Computed values

When CdNiSc4 (F-43m, #216) (compare: elements) is calculated with DFT (LDA), the computed Kohn–Sham gap in the local-density approximation (LDA) is 0.00 eV.